P-type conduction in Ca3C3Se (P-6m2, No. 187) was studied in r2SCAN+SOC, where its thermoelectric power at 900 K and a carrier density of 1e+18 cm⁻³ equals 665 uV/K, its thermoelectric power at 900 K and a carrier density of 1e+19 cm⁻³ equals 470 uV/K, its thermoelectric power at 900 K and a carrier density of 1e+20 cm⁻³ equals 277 uV/K and its thermoelectric power at 900 K and a carrier density of 1e+21 cm⁻³ equals 113 uV/K.

Within DFT-PBEsol, GaNaSe2 (P-3m1, No. 164) is found to have a lowest q = 0 optical phonon frequency ν_opt (minus sign if imaginary) of 105.5 cm⁻¹.

Ga4SiC4 (P6_3mc, No. 186) was studied in DFT (r2SCAN), where its m_h* (harmonic average over directions) equals 0.477 m_e.

Zn4P6N12S (I-43m, No. 217) (temp. 600 K) was studied in DFT (r2SCAN), where its isotope-pure lattice thermal conductivity (LTC) equals 13 W m-1 K-1, its ρc_v equals 2.93 MJ/(m³ K), its anharmonic phonon linewidth as a percentage of phonon frequency (weighted by heat capacity) equals 1.6 and its third-order force as a percentage of the second-order force for classical thermal displacements equals 16.

Within DFT (r2SCAN), Pd2LaP2 (I4/mmm, No. 139) is found to have an unscreened Drude plasma energy of 4.31 eV, a minimum unscreened ħω_p over polarizations of 4.09 eV, a lowest plasmon energy of 15.02 eV, a solar absorptance at zero transmittance of 52 %, a fraction of daylight transmitted by a 10-nm-thick film of 37 % and a width of the hyperbolic region of 0.00 eV.

Within r2SCAN+U, TiCrO4 (I4_1md, No. 109) is found to have a ΔH_f of -2.64 eV atom⁻¹.

Within WC, HfLi2K2Se4 (C2/m, No. 12) (remark: doubtful) is found to have a m_h* (harmonic average over directions) of 0.504 m_e.

Within DFT (r2SCAN), the (310) surface of V3Mn4Ga (Im-3m) is found to have a specific surface energy of 2.15 J m-2.